Computed values

ScZnGaAl (Pmmm, No. 47) by DFT-r2SCAN (remark: metallic, and in good metals electrons carry most of the heat) -> electronic thermal conductivity κe at room temperature estimated using the Wiedemann-Franz law 86 W/m-K, K/μ 1.26, longitudinal sound velocity 6.01 km/s, sound velocity vT (shear mode) 3.74 km/s, Debye sound velocity vD 4.12 km/s, Debye temperature TD 481 K, κ_min 1.2 W/m-K
BaMgS2 (Pmmn, No. 59) by r²SCAN+rVV10 -> average volume per atom 25.2 Å³ per atom
Ca6PtSb2 (P-62m) by r²SCAN+rVV10 -> volume dependence of the magnetic moment, ∂ln m/∂ln V 0.63, bulk modulus 43.6 GPa
K3OI (Pm-3m), O vacancy by DFT-HSE06 (remark: further charges may be stable) -> ε(2+/+) − Ev 0.56 eV, Ec − ε(2+/+) 1.81 eV, ε(+/0) − Ev 1.98 eV, Ec − ε(+/0) 0.39 eV
Hg2SnSiAs4 (I-4, No. 82) by r²SCAN+rVV10 -> R(450 nm) 42 %, R(550 nm) 40 %, R(633 nm) 44 %, R(650 nm) 45 %
Ta9O21(PO4) (I-4) by r²SCAN with independent particles and HSE06's gap, at long wavelengths -> zero-frequency birefringence at the independent-particle level 0.048, zero-frequency IPA refractive index n(0) 2.04
V2CuSn (P4/mmm, No. 123) by DFT-r2SCAN -> imaginary part of the interband dielectric function at 0.5 eV 23, imaginary part of the interband dielectric function at 0.75 eV 20, imaginary part of the interband dielectric function at 1 eV 14, imaginary part of the interband dielectric function at 1.25 eV 16, imaginary part of the interband dielectric function at 1.5 eV 20, imaginary part of the interband dielectric function at 2 eV 24
Li2Sr2ZrS5 (C2/m, No. 12) by DFT-r2SCAN -> electron effective mass along the b axis 0.27 m0, me* at 12° from a 1.1 m0, electron effective mass at 12° from the normal to the ab plane 3.0 m0
Ca2Ni4ZnGa3 (P-4m2, No. 115) by DFT-r2SCAN -> crystal density 5.99 g cm⁻³
TlInBr2Cl (P1, No. 1) by DFT (LDA) (remark: doubtful: it includes the strain energy of another functional's geometry) -> alloy formation enthalpy from the R3 parent compounds TlInCl3 and TlInBr3 0.767 meV/atom
Pd2Te3(11-20) slab (R-3m, No. 166), 6.0 Å thick film by DFT-r2SCAN -> density of states within about 0.2 eV of the Fermi energy 0.541 states/eV per atom
Ca2Zn4InAl3 (P-4m2, No. 115) by DFT-r2SCAN -> R(450 nm) 55 %, R(550 nm) 59 %, R(633 nm) 52 %, R(650 nm) 50 %
Sc3AuIn2 (P4/mmm, No. 123), Sn at the In position (SnIn), substituted fraction x = 1/8 by WC (remark: doubtful: it includes the strain energy of another functional's geometry) -> substitution energy E_sub -0.32 eV
LuZnSn (P63mc, No. 186) by DFT-r2SCAN -> crystal density 9.39 g cm⁻³, decomposition energy (negative if stable) 75 meV/atom, atomisation energy per atom 3.49 eV/atom, electronic DOS g(EF) 0.42 per eV per atom
Cr2RuIr5 (I4/mmm) by WC (remark: doubtful: it includes the strain energy of another functional's geometry) -> alloy formation enthalpy from the Pm-3m parent compounds CrIr3 and CrRu3 -16.00 meV/atom
CrB-type ScSi (Cmcm, No. 63), pressure: 7.5 GPa by DFT-r2SCAN (remark: without LO-TO splitting) -> top zone-centre optical mode 434 cm⁻¹
IrCo3Ni2 (P3m1), (11-20) surface, 3.8 Å film by PBEsol+DMFT -> largest long-lived d-shell local moment in the paramagnetic state 1.532 μB, largest instantaneous d-shell magnetic moment 1.853 μB, quasiparticle mass renormalization 3.970
GaAl3BAs5 (R3m, No. 160), biaxial ε∥ = -0.75%, (0001) plane by DFT-PBEsol -> frequency of the lowest Γ-point optical mode (negative values denote imaginary frequencies) 47.16 cm⁻¹
Mg2Ge3O8 (P63mc, No. 186), neutral Mg vacancy (VMg) (6-fold site), supercell of 26 atoms by DFT-r2SCAN -> cell spin magnetic moment 2 μB, maximum site-projected spin moment 0.373 μB
pyrite-type RhSe2 (Pa-3) by BLYP -> unit cell dimension a 6.231 Å [experiment: a = 6.002 Å (pyrite, 66.7 at.% Se, X-ray powder diffraction)]
SrInN (P4/nmm, No. 129) by DFT-r2SCAN -> second-order elastic constant C11 106 GPa, second-order elastic constant C12 36.3 GPa, second-order elastic constant C13 35.6 GPa, second-order elastic constant C33 162 GPa, second-order elastic constant C44 43.5 GPa, second-order elastic constant C66 35.3 GPa
Mg2Cd4Se2S3Te (Cm, No. 8), sheared by +3.6% between the [100] and [010] axes by evGW@r²SCAN -> calculated electronic band gap 2.44 eV
Mn3Ni (P63/mmc), (10-10) surface, 4.3 Å film by DFT-PBEsol -> surface formation energy 3.03 J m-2
BiNiCrO5 (P-1, No. 2) by r²SCAN+U -> modulus of rigidity (G) 38.7 GPa, Young's modulus of elasticity 97.9 GPa, Poisson's ratio 0.27, crystal density 6.37 g cm⁻³, bulk modulus 67.1 GPa, elastic anisotropy index Aᵁ 1.2